First-principles data

We ran r2SCAN meta-GGA on RbLi₂InBrCl₅ in P1, #1 and found that its average distance from Br to its 3 nearest neighbors is 2.745 Å.